Calculated properties

When Sn4Se3Te in #6 (on the lattice of Ge4Se3Te) is calculated with rev-vdW-DF2, the mean nearest-neighbour (NN) spacing is 2.762 Å and the mean Sn-site bond distance (CN = 3) is 2.807 Å.
We ran r²SCAN on Nb9Ni4Ge(100) in #140 (terminated by half a plane of NbGe over Nb) and found that its outward displacement of the outermost Nb atoms relative to the slab centre is -0.57 Å and its outward displacement of the outermost Ge atoms relative to the slab centre is -0.10 Å.
When CuAuF5 in #15 is calculated with r2SCAN+U+rVV10, the Cu-projected spin moment magnitude from a calculation with spin-orbit coupling is 0.79 μ_B.
We ran r²SCAN on Ba2Ru3O9(OH) in #19 and found that its distance to the convex hull is 0.0 meV atom⁻¹, its E_coh per atom is 5.08 eV atom⁻¹ and its calculated density is 5.72 g/cc.
When HfRhCu2 in #139 is calculated with r²SCAN, the modulus of rigidity is 61 GPa and the modulus of elasticity is 164 GPa.
We ran r²SCAN on Mg4Pd3Ga in #123 and found that its modulus of rigidity is 30.3 GPa, its modulus of elasticity is 81.4 GPa, its Poisson's ratio is 0.34, its calculated density is 6.19 g/cc, its bulk modulus (K) is 86.9 GPa and its universal anisotropy factor AU is 5.4.
We ran HSE06 with spin–orbit coupling on AlP0.5625Sb0.4375/GaAs0.75P0.125Sb0.125 on GaAs(001) and found that its CBO (GaAs0.75P0.125Sb0.125 relative to AlP0.5625Sb0.4375) is 0.0973 eV, its VBO (AlP0.5625Sb0.4375 relative to GaAs0.75P0.125Sb0.125) is -0.146 eV, its calculated Eg(AlP0.5625Sb0.4375) is 1.23 eV and its calculated Eg(GaAs0.75P0.125Sb0.125) is 1.19 eV.
We ran r2SCAN with spin–orbit coupling on electrons as charge carriers in orthorhombic LuAP and found that its thermopower S with 1e+18 carriers/cm³ at 900 K is -747 uV/K, its thermopower S with 1e+19 carriers/cm³ at 900 K is -549 uV/K, its thermopower S with 1e+20 carriers/cm³ at 900 K is -354 uV/K and its thermopower S with 1e+21 carriers/cm³ at 900 K is -178 uV/K.
When Cs2TeSe4 in #5 is calculated with r2SCAN+rVV10, the calculated density is 4.27 g/cc, the formation energy ΔEcp relative to the most competing phases is 120 meV atom⁻¹ and the E_coh per atom is 2.78 eV atom⁻¹.
We ran r²SCAN on Ti2Nb5Mo4 in #12 and found that its bulk modulus B0 is 184 GPa.
We ran HSE06 with spin–orbit coupling on electrons as charge carriers in Ag2Hf(PO4)2 in #147 and found that its thermopower S with 1e+18 carriers/cm³ at 300 K is -425 uV/K, its thermopower S with 1e+19 carriers/cm³ at 300 K is -233 uV/K and its thermopower S with 1e+20 carriers/cm³ at 300 K is -80 uV/K.
When CoPdF6 in R-3 (at 300 K) is calculated with r2SCAN+U, the median MFP of heat-carrying phonons is 32 nm, the median vg (heat carriers) is 3.2 km s⁻¹ and the thermal-conductivity-weighted median phonon lifetime is 9.9 ps.